According to r2SCAN, the Ti-V-Mn compound Ti4VMn [No. 12] has an E above hull of 89 meV atom⁻¹, a cohesion energy of 4.42 eV atom⁻¹, a DOS at E_F of 1.17 per eV per atom, an unenhanced Sommerfeld coefficient γ of 16.62 mJ/(mol K²) and a calculated density of 5.12 g/cc.
At the r2SCAN level, the Y-Pd-Ga compound Y3Pd3Ga8 [No. 12] shows an E above hull of 32 meV atom⁻¹, a cohesion energy of 4.13 eV atom⁻¹, a DOS at E_F of 0.32 per eV per atom, an unenhanced Sommerfeld coefficient γ of 10.5 mJ/(mol K²) and a calculated density of 7.50 g/cc.
According to r2SCAN, Fe2RhGe (iron rhodium germanide) [No. 216] has an E above hull of 62 meV atom⁻¹, a cohesion energy of 4.88 eV atom⁻¹, a DOS at E_F of 0.56 per eV per atom, an unenhanced Sommerfeld coefficient γ of 5.24 mJ/(mol K²) and a calculated density of 9.39 g/cc.
At the r2SCAN level, the Ta-W-Rh compound Ta2WRh [No. 123] shows an E above hull of 50 meV atom⁻¹, a cohesion energy of 7.61 eV atom⁻¹, a DOS at E_F of 0.67 per eV per atom, an unenhanced Sommerfeld coefficient γ of 6.32 mJ/(mol K²), a calculated density of 16.49 g/cc and a DFT+SOC formation energy of -0.282 eV atom⁻¹.
At the r2SCAN level, AgZn4Al5 [C2/m] shows an E above hull of 63 meV atom⁻¹, a cohesion energy of 2.63 eV atom⁻¹, a DOS at E_F of 0.31 per eV per atom, an unenhanced Sommerfeld coefficient γ of 7.3 mJ/(mol K²) and a calculated density of 5.37 g/cc.
According to r2SCAN, Zr3NiP2 (zirconium nickel phosphide) [No. 62] has an E above hull of 18 meV atom⁻¹, a cohesion energy of 5.99 eV atom⁻¹, a DOS at E_F of 0.56 per eV per atom, an unenhanced Sommerfeld coefficient γ of 7.86 mJ/(mol K²) and a calculated density of 6.51 g/cc.
At the r2SCAN level, the Sc-Zr compound Sc2Zr [No. 15] shows an E above hull of 18 meV atom⁻¹, a cohesion energy of 4.57 eV atom⁻¹, a DOS at E_F of 1.10 per eV per atom, an unenhanced Sommerfeld coefficient γ of 7.80 mJ/(mol K²) and a calculated density of 4.15 g/cc.
At the r2SCAN level, the Eu-Cu-Sn compound EuCuSn2 [No. 63] shows an E above hull of 0.0 meV atom⁻¹, a cohesion energy of 3.64 eV atom⁻¹, a DOS at E_F of 0.46 per eV per atom, an unenhanced Sommerfeld coefficient γ of 4.28 mJ/(mol K²), a calculated density of 7.70 g/cc and a DFT+SOC formation energy of -0.488 eV atom⁻¹.
At the r2SCAN level, C15 HfCr2 shows an E above hull of 85 meV atom⁻¹, a cohesion energy of 4.36 eV atom⁻¹, a DOS at E_F of 0.43 per eV per atom, an unenhanced Sommerfeld coefficient γ of 3.06 mJ/(mol K²), a calculated density of 9.96 g/cc and a DFT+SOC formation energy of 0.081 eV atom⁻¹. In the lab, HfCr2 (C14, P63/mmc) shows a density of 10.2 g/cm³.
According to r2SCAN, La2Pd3AgGe4 (lanthanum palladium silver germanide) [No. 115] has an E above hull of 17 meV atom⁻¹, a cohesion energy of 4.63 eV atom⁻¹, a DOS at E_F of 0.43 per eV per atom, an unenhanced Sommerfeld coefficient γ of 10.1 mJ/(mol K²) and a calculated density of 8.34 g/cc.
According to r2SCAN, the Mg-Ti-Rh-Pt compound MgTiRhPt [No. 216] has an E above hull of 44 meV atom⁻¹, a cohesion energy of 5.24 eV atom⁻¹, a DOS at E_F of 0.74 per eV per atom, an unenhanced Sommerfeld coefficient γ of 7.00 mJ/(mol K²), a calculated density of 10.23 g/cc and a DFT+SOC formation energy of -0.851 eV atom⁻¹.
At the r2SCAN level, the V-Co-Ga compound VCo4Ga3 [No. 139] shows an E above hull of 5 meV atom⁻¹, a cohesion energy of 4.26 eV atom⁻¹, a DOS at E_F of 0.48 per eV per atom, an unenhanced Sommerfeld coefficient γ of 9.04 mJ/(mol K²) and a calculated density of 8.77 g/cc.
According to r2SCAN, the Sc-Cu compound Sc5Cu3 [No. 123] has an E above hull of 48 meV atom⁻¹, a cohesion energy of 4.15 eV atom⁻¹, a DOS at E_F of 0.78 per eV per atom, an unenhanced Sommerfeld coefficient γ of 14.80 mJ/(mol K²) and a calculated density of 4.51 g/cc.
According to r2SCAN, the Fe-Cu compound FeCu3 [No. 123] has an E above hull of 76 meV atom⁻¹, a cohesion energy of 4.01 eV atom⁻¹, a DOS at E_F of 0.45 per eV per atom, an unenhanced Sommerfeld coefficient γ of 4.24 mJ/(mol K²) and a calculated density of 8.80 g/cc.
At the r²SCAN+rVV10 level, Ba2MnPd3Sb4 (barium manganese palladium antimonide) [No. 115] shows an E above hull of 0.0 meV atom⁻¹, a cohesion energy of 4.08 eV atom⁻¹, a DOS at E_F of 0.38 per eV per atom, an unenhanced Sommerfeld coefficient γ of 9.0 mJ/(mol K²), a calculated density of 7.69 g/cc and a DFT+SOC formation energy of -0.837 eV atom⁻¹.
According to r²SCAN+rVV10, SrCuSb2 (strontium copper antimonide) [No. 129] has an E above hull of 26 meV atom⁻¹, a cohesion energy of 3.52 eV atom⁻¹, a DOS at E_F of 0.45 per eV per atom, an unenhanced Sommerfeld coefficient γ of 4.24 mJ/(mol K²), a calculated density of 6.33 g/cc and a DFT+SOC formation energy of -0.602 eV atom⁻¹.
According to r2SCAN, the Ca-Ir-In-Ga compound CaIrIn2Ga2 [No. 51] has an E above hull of 3 meV atom⁻¹, a cohesion energy of 3.83 eV atom⁻¹, a DOS at E_F of 0.20 per eV per atom, an unenhanced Sommerfeld coefficient γ of 2.82 mJ/(mol K²), a calculated density of 8.07 g/cc and a DFT+SOC formation energy of -0.543 eV atom⁻¹.
According to r2SCAN, Rh7Te (rhodium telluride) [No. 225] has an E above hull of 87 meV atom⁻¹, a cohesion energy of 5.06 eV atom⁻¹, a DOS at E_F of 0.94 per eV per atom, an unenhanced Sommerfeld coefficient γ of 17.76 mJ/(mol K²), a calculated density of 12.18 g/cc and a DFT+SOC formation energy of -0.005 eV atom⁻¹.
At the r2SCAN level, ScNiPt2 [I4/mmm] shows an E above hull of 108 meV atom⁻¹, a cohesion energy of 5.84 eV atom⁻¹, a DOS at E_F of 0.69 per eV per atom, an unenhanced Sommerfeld coefficient γ of 6.52 mJ/(mol K²), a calculated density of 13.63 g/cc and a DFT+SOC formation energy of -0.811 eV atom⁻¹.
According to r2SCAN, the Y-Pd-Pt compound Y2PdPt5 [No. 55] has an E above hull of 1 meV atom⁻¹, a cohesion energy of 6.13 eV atom⁻¹, a DOS at E_F of 0.61 per eV per atom, an unenhanced Sommerfeld coefficient γ of 11.44 mJ/(mol K²), a calculated density of 15.21 g/cc and a DFT+SOC formation energy of -0.992 eV atom⁻¹.
According to r2SCAN, Zr4CoN2 (zirconium cobalt nitride) [No. 63] has an E above hull of 1 meV atom⁻¹, a cohesion energy of 6.54 eV atom⁻¹, a DOS at E_F of 0.42 per eV per atom, an unenhanced Sommerfeld coefficient γ of 6.93 mJ/(mol K²) and a calculated density of 7.14 g/cc.
According to r2SCAN, the Sr-Mg-In-Ga compound SrMgIn2Ga [No. 119] has an E above hull of 49 meV atom⁻¹, a cohesion energy of 2.63 eV atom⁻¹, a DOS at E_F of 0.24 per eV per atom, an unenhanced Sommerfeld coefficient γ of 2.80 mJ/(mol K²) and a calculated density of 5.22 g/cc.
According to r2SCAN, the Hf-Mn-Rh compound Hf3MnRh2 [No. 123] has an E above hull of 29 meV atom⁻¹, a cohesion energy of 6.18 eV atom⁻¹, a DOS at E_F of 0.47 per eV per atom, an unenhanced Sommerfeld coefficient γ of 6.60 mJ/(mol K²), a calculated density of 13.25 g/cc and a DFT+SOC formation energy of -0.661 eV atom⁻¹.
At the r2SCAN level, the Hf-Ru-Al compound HfRuAl [No. 189] shows an E above hull of 89 meV atom⁻¹, a cohesion energy of 6.09 eV atom⁻¹, a DOS at E_F of 0.66 per eV per atom, an unenhanced Sommerfeld coefficient γ of 4.68 mJ/(mol K²), a calculated density of 10.2 g/cc and a DFT+SOC formation energy of -0.676 eV atom⁻¹.
According to r2SCAN, YNi3 [R-3m] has an E above hull of 0.0 meV atom⁻¹, a cohesion energy of 4.87 eV atom⁻¹, a DOS at E_F of 0.72 per eV per atom, an unenhanced Sommerfeld coefficient γ of 6.80 mJ/(mol K²) and a calculated density of 7.79 g/cc.
According to r2SCAN, Hf12ZrN7 (hafnium zirconium nitride) [No. 148] has an E above hull of 94 meV atom⁻¹, a cohesion energy of 7.11 eV atom⁻¹, a DOS at E_F of 0.58 per eV per atom, an unenhanced Sommerfeld coefficient γ of 27.4 mJ/(mol K²), a calculated density of 12.79 g/cc and a DFT+SOC formation energy of -1.331 eV atom⁻¹.
According to r2SCAN, the Ni-Cu-Ga compound Ni3Cu2Ga [No. 65] has an E above hull of 43 meV atom⁻¹, a cohesion energy of 4.24 eV atom⁻¹, a DOS at E_F of 0.53 per eV per atom, an unenhanced Sommerfeld coefficient γ of 7.50 mJ/(mol K²) and a calculated density of 9.24 g/cc.
According to r2SCAN, Mg2Rh5AlSi2 (magnesium rhodium aluminum silicide) [No. 127] has an E above hull of 46 meV atom⁻¹, a cohesion energy of 5.18 eV atom⁻¹, a DOS at E_F of 0.24 per eV per atom, an unenhanced Sommerfeld coefficient γ of 5.8 mJ/(mol K²) and a calculated density of 7.40 g/cc.
At the r2SCAN level, thiospinel CuCo2S4 shows an E above hull of 0.0 meV atom⁻¹, a cohesion energy of 4.11 eV atom⁻¹, a DOS at E_F of 0.58 per eV per atom, an unenhanced Sommerfeld coefficient γ of 9.52 mJ/(mol K²) and a calculated density of 4.91 g/cc. In experiments on CuCo2S4 (Fd-3m), the density is 4.83 g/cm³ (carrollite, calculated from X-ray cell).
At the r2SCAN level, the Ta-Pt-Zn compound TaPt9Zn2 [No. 123] shows an E above hull of 1 meV atom⁻¹, a cohesion energy of 5.72 eV atom⁻¹, a DOS at E_F of 0.67 per eV per atom, an unenhanced Sommerfeld coefficient γ of 19.0 mJ/(mol K²), a calculated density of 19.02 g/cc and a DFT+SOC formation energy of -0.526 eV atom⁻¹.
According to r2SCAN, the Zr-Pd compound Zr3Pd5 [No. 123] has an E above hull of 11 meV atom⁻¹, a cohesion energy of 5.46 eV atom⁻¹, a DOS at E_F of 0.46 per eV per atom, an unenhanced Sommerfeld coefficient γ of 8.72 mJ/(mol K²) and a calculated density of 9.53 g/cc.
At the r²SCAN+rVV10 level, La4PTe2Se [No. 10] shows an E above hull of 0.0 meV atom⁻¹, a cohesion energy of 5.52 eV atom⁻¹, a DOS at E_F of 0.45 per eV per atom, an unenhanced Sommerfeld coefficient γ of 8.40 mJ/(mol K²), a calculated density of 6.22 g/cc and a DFT+SOC formation energy of -1.996 eV atom⁻¹.